formula & space group & lab value & theory & remark & result \\
\hline
Tl2HgPuCl6 & R3 & - & r²SCAN+U & - & energy above the hull (EAH) 153 meV/atom; density 4.69 g/cm³ \\
neptunium tribromide & P6$_3$/m & density = 6.62 g/cm³ (α, hexagonal), formation enthalpy = -725 kJ/mol (hexagonal, 298 K) & r²SCAN+rVV10 & - & energy above the hull (EAH) 0.0 meV/atom; E$_{coh}$ 4.29 eV atom⁻¹; density 6.65 g/cm³; formation enthalpy with spin-orbit coupling -1.886 eV atom⁻¹ \\
CsK2Au3Bi2 & R-3m & - & r²SCAN+rVV10 & - & energy above the hull (EAH) 0.0 meV/atom; E$_{coh}$ 2.83 eV atom⁻¹; density 7.94 g/cm³; formation enthalpy with spin-orbit coupling -0.406 eV atom⁻¹ \\
TiMgAg$_2$Se$_4$ & I$\bar{4}$ & - & r²SCAN+rVV10 & - & energy above the hull (EAH) 90 meV/atom; E$_{coh}$ 3.80 eV atom⁻¹; density 4.89 g/cm³ \\
PuHCl$_3$ & P$\bar{1}$ & - & r²SCAN+rVV10 & - & energy above the hull (EAH) 56 meV/atom; E$_{coh}$ 3.95 eV atom⁻¹; density 5.03 g/cm³; formation enthalpy with spin-orbit coupling -1.933 eV atom⁻¹ \\
dorallcharite (TlFe$_3$S$_2$O$_{14}$H$_6$) & - & - & r²SCAN+U & - & energy above the hull (EAH) 0.0 meV/atom; density 4.00 g/cm³; formation enthalpy with spin-orbit coupling -1.452 eV atom⁻¹ \\
vanadyl difluoride & P1 & VOF2 (phase not stated): density = 3.396 g/cm³ (293 K, pycnometry) & r²SCAN+U & - & energy above the hull (EAH) 33 meV/atom; density 3.49 g/cm³ \\
mercury dichloride & Pnma & cohesive energy = 1.84 eV per atom (heats of formation), density = 5.6 g/cm³ (orthorhombic, 298 K), formation enthalpy = -55 kcal/mol, or -0.795 eV/atom (HgCl2 type, 298 K) & r²SCAN+rVV10 & - & energy above the hull (EAH) 0.0 meV/atom; E$_{coh}$ 1.97 eV atom⁻¹; density 5.70 g/cm³; formation enthalpy with spin-orbit coupling -0.841 eV atom⁻¹ \\
Rb$_3$BrF$_2$ & Immm & - & r²SCAN+rVV10 & - & energy above the hull (EAH) 27 meV/atom; E$_{coh}$ 3.54 eV atom⁻¹; density 3.61 g/cm³ \\
Sr$_2$CuO$_5$C & I4/m & - & DFT (r2SCAN) & - & energy above the hull (EAH) 23 meV/atom; E$_{coh}$ 5.46 eV atom⁻¹; density 4.81 g/cm³ \\
Sr2LaBiO6 & R-3 & - & DFT (r2SCAN) & - & energy above the hull (EAH) 20 meV/atom; E$_{coh}$ 5.26 eV atom⁻¹; density 6.36 g/cm³; formation enthalpy with spin-orbit coupling -2.529 eV atom⁻¹ \\
RhPdRbF$_6$ & Imma & - & DFT (r2SCAN) & - & energy above the hull (EAH) 12 meV/atom; E$_{coh}$ 3.71 eV atom⁻¹; density 4.61 g/cm³ \\
C$_{16}$H$_{16}$Cl$_2$O$_2$Sn & Cc & - & r²SCAN+rVV10 & - & energy above the hull (EAH) 239 meV/atom; E$_{coh}$ 4.80 eV atom⁻¹; density 1.75 g/cm³; formation enthalpy with spin-orbit coupling -0.141 eV atom⁻¹ \\
C$_9$H$_6$O & P2$_1$2$_1$2$_1$ & - & r²SCAN+rVV10 & - & energy above the hull (EAH) 339 meV/atom; E$_{coh}$ 5.33 eV atom⁻¹; density 1.35 g/cm³ \\
PuY$_2$Rb$_3$O$_6$ & C2/m & - & DFT (r2SCAN) & - & energy above the hull (EAH) 11 meV/atom; E$_{coh}$ 5.42 eV atom⁻¹; density 6.10 g/cm³; formation enthalpy with spin-orbit coupling -2.853 eV atom⁻¹ \\
ReHgNaO$_4$ & Cmcm & - & r²SCAN+rVV10 & - & energy above the hull (EAH) 106 meV/atom; E$_{coh}$ 4.64 eV atom⁻¹; density 5.85 g/cm³; formation enthalpy with spin-orbit coupling -1.582 eV atom⁻¹ \\
Pt$_3$FeKO$_8$ & Cm & - & DFT (r2SCAN) & - & energy above the hull (EAH) 0.0 meV/atom; E$_{coh}$ 4.51 eV atom⁻¹; density 8.55 g/cm³; formation enthalpy with spin-orbit coupling -1.044 eV atom⁻¹ \\
K$_3$SbI$_6$ & P2$_1$/c & - & r²SCAN+rVV10 & - & energy above the hull (EAH) 21 meV/atom; E$_{coh}$ 2.58 eV atom⁻¹; density 3.93 g/cm³; formation enthalpy with spin-orbit coupling -1.137 eV atom⁻¹ \\
VMnO$_3$ & P$\bar{1}$ & - & r²SCAN+U & - & energy above the hull (EAH) 13 meV/atom; density 4.82 g/cm³ \\
NpMnSrO$_5$ & P$\bar{1}$ & - & r²SCAN+U & - & energy above the hull (EAH) 85 meV/atom; density 6.28 g/cm³ \\
CdPoI6 & C2/m & - & r²SCAN+rVV10 & - & energy above the hull (EAH) 34 meV/atom; E$_{coh}$ 1.94 eV atom⁻¹; density 5.41 g/cm³; formation enthalpy with spin-orbit coupling -0.325 eV atom⁻¹ \\
Pd$_2$SeBr$_2$ & I4$_1$/amd & - & r²SCAN+rVV10 & - & energy above the hull (EAH) 108 meV/atom; E$_{coh}$ 3.19 eV atom⁻¹; density 4.55 g/cm³ \\
ErLiO$_2$ & P2$_1$/c & - & DFT (r2SCAN) & 4f levels left out & energy above the hull (EAH) 13 meV/atom; density 6.87 g/cm³ \\
C$_4$H$_8$O$_8$V & Aea2 & - & r²SCAN+U+rVV10 & - & energy above the hull (EAH) 124 meV/atom; density 1.97 g/cm³ \\